Simulation summary

crystal & symmetry & case & theory & remark & result \\
\hline
cerium palladium antimonide CePdSb & P6₃/mmc & - & r2SCAN & - & electrons per atom (filled shells, Sb 5s) 1.5; band centre from the valence band top (filled shells, Sb 5s) -10.03 eV; electrons per atom (filled shells, Sb 5p) 3.7; band centre from the valence band top (filled shells, Sb 5p) -3.09 eV \\
hafnium indium aluminum carbide Hf₄InAlC₂ & P-6m2 & - & r2SCAN & - & bulk modulus 142 GPa \\
Cu5Zn4Te3O18 & C2/c & - & r2SCAN & - & elastic constant (C44) 56.4 GPa; elastic constant (C55) 44.5 GPa; elastic constant (C66) 13.8 GPa; elastic constant (C15) -8.1 GPa; elastic constant (C25) 0.3 GPa; elastic constant (C35) -3.1 GPa \\
C24H30N6O6S2 & P-1 & - & r2SCAN+rVV10 & - & energy above hull 135 meV/atom; cohesive energy 4.81 eV/atom; density 1.48 g/cm³ \\
gold tin phosphide AuSn₅P₄ & I4/mmm & (110) surface, t_film = 11.1 Å & HISS & - & calculated band gap 0.0 eV \\
BaCa2Ge2 & P21/m & - & r2SCAN & - & field gradient Vzz (Ba) 6.41 ×10²¹ V/m²; field gradient's asymmetry (Ba) 0.01; quadrupole coupling size (Ba) 36.6 MHz; highest NQR line (Ba) 18.3 MHz \\
AuBr₃ClFe & P1 & - & r2SCAN+U+rVV10 & - & Neel temperature 11 K; mean field temperature 18 K; Curie Weiss temperature -25 K; magnon bandwidth 2.3 meV; fastest magnon speed 1.8 km/s; slowest magnon speed 0.25 km/s \\
Rh3Cu & P4/mmm & - & r2SCAN & - & elastic constant C33 301.2 GPa; elastic constant C44 154.3 GPa; Poisson's ratio (Hill average) 0.288; longitudinal speed of sound in a polycrystal 5.855 km/s; transverse speed of sound in a polycrystal 3.197 km/s; elastic Debye temperature 448.1 K \\
C₄Ge₂Pb₃Zr₃ & Pmm2 & - & PBEsol & - & formation energy 0.7 eV/atom \\
SnCl₄·2H₂O & Pbcn & - & r2SCAN+rVV10 & - & elastic constant (C11) 27.7 GPa; elastic constant (C12) 10.0 GPa; elastic constant (C13) 13.8 GPa; elastic constant (C22) 14.7 GPa; elastic constant (C23) 4.6 GPa; elastic constant (C33) 37.4 GPa \\
C6H5PO3 & P21/m & at 1 GPa & r2SCAN+D3(BJ) & doubtful & mean electron effective mass 2.19 m_e \\
Se₃Sr₄Te & R-3m & - & HSE06 & - & calculated smallest direct gap 3.162 eV \\